First-principles data

We ran r²SCAN on LiRh (P-6m2) and found that its unscreened Drude plasma energy is 6.97 eV, its lowest principal unscreened plasma frequency is 0.52 eV, its energy of the lowest-lying plasmon is 8.37 eV, its −ε1/ε2 at 633 nm is 0.59 and its solar absorptance αs (opaque) is 33 %.
We ran r²SCAN on Mn3RuTi4 (No. 47) and found that its total magnetic moment per atom is 0.33 μB/atom.
We ran r2SCAN+D3(BJ) on Nb3SSe (No. 63) and found that its unit-cell parameter a is 4.741 angstrom, its lattice constant b is 16.43 angstrom, its unit-cell edge length c is 4.751 angstrom, its D_calc is 6.997 g/cm3 and its average nearest-neighbor distance is 2.586 angstrom.
We ran r2SCAN-L on Ni5CuSb2 (R-3m) and found that its electronic DOS in a window of about ±0.4 eV centered on the Fermi energy is 0.605 states/eV per atom.
We ran r²SCAN on NdNi4Si (No. 65) and found that its plasma frequency ωp is 4.26 eV, its rms electron group velocity at EF is 3.89 ×10⁵ m/s, its product of resistivity and mean free path is 11.4 ×10⁻¹⁶ Ω m², its ωp,min is 3.68 eV, its ħω_p (max) is 4.84 eV and its ρ0λ along the best axis is 9.78 ×10⁻¹⁶ Ω m².
We ran r²SCAN on La5CoAu2N (Cmc21) and found that its average net Bader charge per La atom is 1.33 e, its average net Bader charge per Co atom is -1.43 e, its average net Bader charge per Au atom is -1.74 e and its average net Bader charge per N atom is -1.74 e.
We ran r2SCAN with spin–orbit coupling on In2S5 (No. 9) and found that its spin splitting of the valence band is 0.00 meV and its conduction band spin-splitting energy is 0.00 meV.
We ran WC on Zr2TiAg (P4/mmm) and found that its formation enthalpy is -0.09 eV/atom.
When MgScZn6 (No. 38) is calculated with r²SCAN, the DOS at EF is 0.38 per eV per atom.
When a (11-20)-oriented As2BaHf surface (No. 166) (8.0 Å thin film) is calculated with PBEsol, the surface IP is 3.43 eV.
When Mg2ScO2(BO3) (Pbam) is calculated with r²SCAN, the formation enthalpy is -3.16 eV/atom.
We ran r2SCAN+D3(BJ)-ATM on NaIn3 (Pm-3m) (remark: doubtful) and found that its electronic DOS in a window of about ±0.4 eV centered on the Fermi energy is 0.366 states/eV per atom.